First-principles data

According to r²SCAN, Hf8C5N3 (space group R-3m) has a 5d orbital population per Hf atom (occupied states) of 2.5, an EF-referenced center of mass of the occupied Hf 5d partial DOS of -4.29 eV, a 2p orbital population per C atom (occupied states) of 3.4, an EF-referenced center of mass of the occupied C 2p partial DOS of -3.65 eV, a 2p orbital population per N atom (occupied states) of 4.2 and an EF-referenced center of mass of the occupied N 2p partial DOS of -5.12 eV.

At the r²SCAN level, Na4WO5 (space group P-1, #2) shows a shear modulus of 48 GPa and a Young modulus of 117 GPa.

According to r²SCAN, CoUSe3 (space group Pnma) has a size of the spin moment per cobalt atom with spin-orbit interaction included of 1.20 μB, a size of the spin moment per uranium atom with spin-orbit interaction included of 1.81 μB and a total spin magnetic moment with spin-orbit coupling of 2.90 μB per formula unit.

According to r²SCAN+rVV10, Gd2Sn2O7(110) [Fd-3m] covered by Pd3S(001) [Cmcm] has a shortest interfacial contact distance of 2.10 Å.

According to r²SCAN+D3(BJ), ordered KMg0.5Zn0.5AuSe2 (space group C222, #21) has a total (electronic + ionic) dielectric constant of 11.4.

According to r²SCAN+rVV10, FeC6H2O4N2·2H2O (space group P-1) has a density-of-states mass of conduction electrons of 1.2 m_e, an effective DOS Nc (T = 300 K) of 3.1e+19 cm^-3, a spacing of the two lowest conduction bands in the spin channel of the CBM of 0.58 eV, an effective mass of holes of 7.2 m_e, a valence-band density-of-states effective mass of 8.9 m_e and a 300 K effective density of valence-band states NV of 6.7e+20 cm^-3.

According to HSE06, Gd2V2O7 (space group C2) has a calculated band gap of 2.40 eV.

According to r²SCAN, TiWNi14 (space group P4/mmm, #123) has a ΔEf of -0.10 eV atom⁻¹.

According to HSE06, a substitutional lanthanum impurity at the hafnium site adjacent to a substitutional silicon impurity at the hafnium site (La(Hf)–Si(Hf)) in monoclinic hafnium(IV) oxide (remark: the host may rearrange around La_Hf–Si_Hf(+2); the host may rearrange around La_Hf(+2)) has a binding energy for Fermi level at the host's own trapped hole's level (isolated defects minus complex) of 0.83 eV.

According to r²SCAN with HSE06 band edges, the copper vacancy (V(Cu)) in CuAl3P2Se2 (space group P-4m2, #115) has a (0/1-) CTL above the VBM of 0.18 eV and a (0/1-) CTL below the CBM of 1.73 eV.

According to r²SCAN, CdY4Se7 (space group Cm, #8) (on the lattice of MgY4Se7) has a lowest zone-center optical phonon frequency (negative if imaginary) of 45.33 cm-1, an average high-frequency dielectric constant of 7.686 and a polarization-averaged long-wavelength refractive index of 2.772.

According to r²SCAN+rVV10, Cs2RbScBi2 (space group Ibam, #72) has a c-axis hole mass mh,c of 0.34 m_e, an a-axis hole mass mh,a of 0.80 m_e and a b-axis hole mass mh,b of 9.3 m_e.

According to LDA, RuCo5 (space group Cmmm, #65) has a net magnetic moment μ of 1.05 μB/atom.

According to r²SCAN, Cu3VSe2S2 (space group Cmm2, #35) has a 3d orbital population per Cu atom (occupied states) of 9.6, a normalized first moment of the occupied Cu 3d projected density of states about the VBM of -2.56 eV, a 3d orbital population per V atom (occupied states) of 3.9, a normalized first moment of the occupied V 3d projected density of states about the VBM of -2.85 eV, a 4p orbital population per Se atom (occupied states) of 4.6 and a normalized first moment of the occupied Se 4p projected density of states about the VBM of -3.40 eV.

At the r²SCAN+rVV10 with HSE06 band edges level, Li on Mg's site in Ba2MgBi2 (space group Cmc21) shows a (0/1-) CTL above the VBM of 0.02 eV and a (0/1-) CTL below the CBM of 0.93 eV.

At the r²SCAN+rVV10 level, amorphous Ge34Sb12Te54 (remark: a learned potential made the glass) shows a harmonic phonon specific heat at 500 K of 0.228 J g⁻¹ K⁻¹ and a harmonic phonon specific heat at 600 K of 0.229 J g⁻¹ K⁻¹.

According to HSE06, CuAuSe3S (space group P21/m, #11) has a calculated band gap of 0.60 eV.

At the r²SCAN+rVV10 level, Cs(NH3)OH (001) (space group P21/c, #14) (outermost layer H (out of CsH2), subsurface O, O, H, CsH (out of CsH2), H, N, H, 2 H, Cs, H, N, N, H, Cs, 2 H, H, N, H and CsH2) shows an outward displacement of the outermost H atoms relative to the slab centre of 0.20 Å.

According to HSE06, Cu2Fe5Pd (space group Imm2, #44) (remark: doubtful: it includes the strain energy of another functional's geometry) has a ΔEf of 0.12 eV atom⁻¹.

According to r²SCAN, SrRuGa2 (space group R-3m, #166) has an absorptive part of the interband relative permittivity at 0.5 eV of 30, an absorptive part of the interband relative permittivity at 0.75 eV of 36, an absorptive part of the interband relative permittivity at 1 eV of 32, an absorptive part of the interband relative permittivity at 1.25 eV of 29, an absorptive part of the interband relative permittivity at 1.5 eV of 27 and an absorptive part of the interband relative permittivity at 2 eV of 12.

At the r²SCAN+rVV10 level, amorphous boron sodium aluminum oxide (Na/(B+Na+Al) = 0.21, Al/(B+Na+Al) = 0.1) (remark: a learned potential made the glass) shows a density (d) of 2.156 g/cm3, a Young modulus of 43.426 GPa, an average cation coordination number of 3.786, a mean bond distance of 1.761 Å and a formation energy per atom of -2.586 eV atom⁻¹.

At the r²SCAN level, Sr2NiPtIn4 (space group Amm2, #38) shows an absorptive part of the interband relative permittivity at 0.5 eV of 58, an absorptive part of the interband relative permittivity at 0.75 eV of 37, an absorptive part of the interband relative permittivity at 1 eV of 27, an absorptive part of the interband relative permittivity at 1.25 eV of 26, an absorptive part of the interband relative permittivity at 1.5 eV of 18 and an absorptive part of the interband relative permittivity at 2 eV of 15.

At the HSE06 level, the (0001) surface of GaGeTe (space group R-3m) (ending in Te over Ga, from the bulk band edges) shows a valence band maximum below the vacuum level of 4.70 eV.

At the r²SCAN level, BaMg2H6 (space group P4/mmm, #123) shows a me* of 0.41 m_e.